Q: What does r2SCAN give for Ga$_6$Co$_6$Ca [No. 71]?
A: The field gradient Vzz (Ca) is -1.03 ×10²¹ V/m², the field gradient's asymmetry (Ca) is 0.07, the quadrupole coupling size (Ca) is 1.02 MHz and the highest NQR line (Ca) is 0.218 MHz.

Q: What does HSE06 give for TlScS$_2$O$_8$ [No. 164]?
A: The calculated band gap is 6.2 eV.

Task: estimate the r2SCAN result for RbLi2TeF [P4/mmm].
Answer: volume 24 Å³ per atom

Task: estimate the r2SCAN result for Sc$_3$YO$_6$ [No. 11].
Answer: calculated band gap 3.2 eV

Q: What does HSE12 give for Cu$_7$Ru [No. 123]?
A: The volume is 12 Å³ per atom.

Task: estimate the r²SCAN+rVV10 with HSE06 band edges result for Fm-3m CdO(100) on F-43m AlP(100).
Answer: valence offset (film less substrate) -0.903 eV and conduction offset (film less substrate) -2.29 eV

Q: What does r2SCAN give for Ta4Ni9Cu3 [Pmm2]?
A: The volume is 12 Å³ per atom.

Q: What does r²SCAN+rVV10 with HSE06 band edges give for the In(101)/single-layer ZrS$_3$ junction (remark: this method failed a lab check: a barrier's change between two contacts, against spectra)?
A: The electron barrier is 0.049 eV and the hole barrier is 1.975 eV.

Task: estimate the r²SCAN+U result for Ac2FeRhO6 [P21/c].
Answer: magnetic moment 0.0 μB per atom

Q: What does r2SCAN give for ScY$_5$N$_6$ [No. 12]?
A: The bulk over shear modulus is 1.33, the longitudinal sound speed is 7.89 km/s, the transverse sound speed is 4.83 km/s, the mean sound speed is 5.34 km/s, the Debye temperature is 657 K and the minimum lattice thermal conductivity is 1.7 W/(m K).

Task: estimate the r2SCAN result for melt-quenched amorphous La$_2$O$_3$-doped TiO$_2$ (19 mol% La$_2$O$_3$) (remark: a learned potential made the glass).
Answer: static dielectric constant 29.423

Task: estimate the r²SCAN+rVV10 result for RbPaF6 [Cmme].
Answer: mean Bader charge (Rb) 0.93 e, mean Bader charge (Pa) 3.26 e and mean Bader charge (F) -0.70 e

Q: What does r2SCAN give for Ag$_3$Ti [No. 194] (+2% equibiaxial strain in (0001), other strain components zero) (remark: doubtful)?
A: The lowest optical phonon at the zone centre (negative if imaginary) is -166.8 cm⁻¹.

Task: estimate the r2SCAN result for Pd$_2$Y$_2$B$_2$CN [No. 99].
Answer: states at the Fermi level 0.31 per eV per atom

Task: estimate the DD-r²SCANH with spin-orbit coupling result for TlAsO2 [Cc].
Answer: excess of the least direct gap over the band gap by DD-r2SCANH 0.26 eV

Q: What does Stillinger-Weber (force field) give for ordered ZnS$_{0.8}$Te$_{0.2}$ [No. 119]?
A: The elastic constant C44 is 23.93 GPa, the Poisson's ratio (Hill average) is 0.363, the longitudinal speed of sound in a polycrystal is 5.266 km/s, the transverse speed of sound in a polycrystal is 2.444 km/s and the elastic Debye temperature is 293.9 K.